| formula | space group | system | theory | remark | strain along the (110) plane normal [%] |
|---|---|---|---|---|---|
| Bi2 O2 Se1 | I4/mmm, #139 | under biaxial strain of +3.6% in the (110) plane | PBEsol | - | -1.959 |
| O6 Pb2 Ti1 Zr1 | P4mm, #99 | under biaxial strain of -3.6% in the (110) plane | PBEsol | - | 2.712 |
| Mg1 O2 Zn1 | P4/mmm, #123 | under biaxial strain of +0.8% in the (110) plane | PBEsol | - | -0.686 |
| ZnTe | F-43m | -1.5% biaxial strain in the (110) plane | PBEsol | doubtful | 1.362 |